Calculated properties

## a-SiO$_2$/largely crystalline HfO$_2$ with a layer of (Y,Li)O$_x$, Y:Li = 75:25
r2SCAN with HSE06's opening results
remark: a learned potential made the glass
computed slab gap: 4.928 eV